Simulation summary

| crystal | method | work per unit area to separate the interface into two free surfaces [J/m2] | shortest nearest-neighbor distance across the interface [angstrom] | interface dipole potential [eV] |
|---|---|---|---|---|
| I-42d ZnSiAs2(110) on Fm-3m Mg2Si(110) | r2SCAN+rVV10 | 1.28 | 2.43 | 0.73 |
| Rb₂PbCl₆(100)/polar orthorhombic ZrO₂(100) stack | r2SCAN+rVV10 | 0.33 | 2.88 | -1.72 |